Calculated properties

Within PBEsol, Os₃YB₂ (P6/mmm) is found to have a unit cell volume of 78.84 Å³ and a number of atoms in the cell of 6.

Within PET-OMAD-S (machine-learned potential), CoTa₂ (I4/mcm) is found to have a cell volume (Z = 4) of 180.8 Å³.

Ta₃MnS₆ (P6₃22) was studied in r2SCAN, where its cell volume V equals 366.6 Å³, its number of formula units Z equals 2 and its volume per atom equals 18.33 Å³.

Within HSE06, CaPt3B (P4mm) is found to have a volume of the conventional unit cell of 78.26 Å³ and a number of atoms in the cell of 5.

TaMnN (P4/nmm) was studied in r2SCAN, where its unit-cell volume (6 atoms) equals 69.54 Å³ and its volume per atom equals 11.59 Å³.

Within BEEF-vdW, Rh₂Ru₄TiTa (P4/mmm) is found to have a unit cell volume (Z = 1) of 117.2 Å³ and a volume per atom of 14.64 Å³.

CuRu₅ (P6̄2m) was studied in HSE06, where its volume of the conventional unit cell equals 77.93 Å³ and its number of formula units Z equals 1.

Bi₄GaIn₃ (P4̄m2) was studied in r²SCAN+SOC, where its volume of the conventional unit cell (8 atoms) equals 299.2 Å³.

Within r2SCAN, AlCa₄₈Ge₇O₆₄ (Fm3̄m) is found to have a conventional cell volume of 6638 Å³ and a number of formula units Z of 4.

Ge₃SbTe₆ (P2₁/m) was studied in r²SCAN+rVV10, where its volume of the conventional unit cell equals 590.6 Å³ and its number of atoms in the cell equals 20.

ScRuLa₂O₆ (P4/mmm) was studied in PBEsol, where its unit cell volume (Z = 1) equals 124.9 Å³.

Within r2SCAN, Zn₂Sr₆Ba (C2/m) is found to have a unit cell volume of 805.9 Å³ and a number of formula units Z of 2.

Within MS2, AlIn₃SbAs₃ (P3m1) is found to have a unit-cell volume of 226.0 Å³ and a number of formula units Z of 1.

Within rev-vdW-DF2, Sn5PbO8 (P-1) is found to have a volume of the conventional unit cell (14 atoms) of 243.7 Å³ and a volume per atom of 17.41 Å³.

Within rev-vdW-DF2, CrW₂S₄Se₂ (P3m1) is found to have a unit-cell volume (Z = 1) of 169.1 Å³ and a volume per atom of 18.79 Å³.

Within r2SCAN, Al₂Co₃Ti (Cmmm) is found to have a unit cell volume of 286.9 Å³ and a number of formula units Z of 4.

Within r2SCAN, Al₄Co₂CuRu (I4/mmm) is found to have a unit cell volume of 194.9 Å³ and a number of atoms in the cell of 16.

Within HSE12s, rutile RuO₂ is found to have a volume of the unit cell (Z = 2) of 60.53 Å³ and a volume per atom of 10.09 Å³.

SrMnSe₂O₆ (P2₁/c) was studied in r²SCAN+U, where its cell volume V equals 636.0 Å³ and its number of formula units Z equals 4.

Within PBEsol, CuLiO (I4/mmm) is found to have a volume of the unit cell (24 atoms) of 267.6 Å³.

Within r²SCAN+rVV10, PuTlBr₅ (C2/c) is found to have a unit cell volume of 954.8 Å³ and a number of atoms in the cell of 28.

Co₉HfSc₂ (R3̄m) was studied in r2SCAN, where its conventional cell volume (hexagonal axes) equals 473.0 Å³, its number of atoms in the cell equals 36 and its volume per atom equals 13.14 Å³.

Within r2SCAN, Cd3ZnSeTe3 (Cm) is found to have a volume of the conventional unit cell of 509.6 Å³ and a number of formula units Z of 2.

Within r²SCAN+rVV10, Sn₂Mo (P6₂22) is found to have a volume of the conventional unit cell of 370.8 Å³, a number of atoms in the cell of 18 and a volume per atom of 20.60 Å³.